r2SCANh gives Cl1 F5 Mn3 [Cm, #8] a cell volume V of 258.1 Å³, a number of formula units Z of 2 and a volume per atom of 14.34 Å³.

DFT-r2SCAN predicts that Hf1 Pd1 [Cmcm, #63] has a cell volume V of 147.8 Å³ and a number of formula units Z of 4.